Computed values

MgCa4Sr4 (#139) by r2SCAN => reflectance dip wavelength 400 nm, R at the reflectance dip 41 %
BaSrSiS4 (Pnma) by HSE06 => calculated lowest direct bandgap 3.94 eV, calculated band gap in the presence of spin-orbit coupling 3.94 eV
Al2CuIr2MnZr2 (#115) by r2SCAN => magnetic moment per atom 0.00 μB/atom
LuNaF4 (#12) by r2SCAN => density 5.92 g/cc, E_coh 5.41 eV atom⁻¹
Sr2FeIrO6 (P21/c) by r2SCAN+U => volume per atom 12.2 Å^3/atom
VBiO4 (#63) by r2SCAN => hull distance 55 meV per atom, E_coh 5.11 eV atom⁻¹, density 5.59 g/cc, formation energy per atom including spin-orbit coupling -1.970 eV atom⁻¹ [measured: VBiO4 (pucherite, Pbcn): density 6.57 g/cm³]
BaAg4O3 (P4/mmm) by r2SCAN => volume per atom 16.4 Å^3/atom
YNi3B2 (P6/mmm) by r2SCAN => width of the hyperbolic region 0.00 eV, average interband ε₂ between 800 and 2500 nm 27